rhombohedral Ga2TeSe [R-3m] was studied in PBEsol, where its incompressibility equals 62 GPa.
trigonal Mo2VHfN4 [P3m1] was studied in r2SCAN, where its volume equals 10.1 Å3/atom.
monoclinic NpCe2Na3S6 [C2/m] was studied in r2SCAN, where its average QTAIM charge of Na equals 0.87 e, its average QTAIM charge of Ce equals 1.86 e, its average QTAIM charge of Np equals 1.90 e and its average QTAIM charge of S equals -1.37 e.
Va_N in orthorhombic P4ON6 [Pnnm] (site multiplicity 8, Wyckoff letter h, frac. coords 0.18 0.88 0.3) was studied in HSE06 (remark: further charges may be stable), where its (0/+) thermodynamic transition level above the valence band edge equals 2.15 eV, its (0/+) thermodynamic transition level below the conduction band edge equals 3.87 eV, its (-/0) thermodynamic transition level above the valence band edge equals 2.64 eV, its (-/0) thermodynamic transition level below the conduction band edge equals 3.38 eV, its (3-/-) thermodynamic transition level above the valence band edge equals 5.42 eV and its (3-/-) thermodynamic transition level below the conduction band edge equals 0.60 eV.
Within r2SCAN, tetragonal RhCoCaSi2 [I-4m2] is found to have a volume of 15.7 Å3/atom.
Within r2SCAN, monoclinic Ga3InZn10O16 [P2/m] is found to have a ΔE_f of -1.76 eV/atom.
rhombohedral In2Pd2Mg3 [R-3m] was studied in r2SCAN, where its modulus of rigidity (G) equals 27.7 GPa, its Young's modulus (Y) equals 74.2 GPa, its lateral contraction ratio ν equals 0.34, its mass density equals 6.38 g/cm^3, its B equals 71.9 GPa and its A^U equals 0.86.
Within r2SCAN with HSE06 band edges, Va_K in orthorhombic AuKS5 [Ibam] (4d site at (0.5, 0, 0), at the chemical potential limit giving the lowest defect formation energy) (remark: further charges may be stable) is found to have a formation energy (charge +1, Fermi level at VBM) of 1.71 eV, a formation energy (charge 0, Fermi level at VBM) of 1.29 eV and a formation energy (charge -1, Fermi level at VBM) of 1.92 eV.